{"compound": "V2Au3", "space_group": "I4/mmm", "method": "r2SCAN-L", "cell volume [Å³]": 160.4, "number of atoms in the cell": 10}
{"compound": "BaZnO2 (barium zincate)", "space_group": "Cmcm", "method": "LDA", "cell volume [Å³]": 234.9, "number of formula units Z": 4}